Simulation summary

1. HfTi₅NbN₇ (Imm2): hybrid DFT (HSE06) formation energy per atom -1.70 eV per atom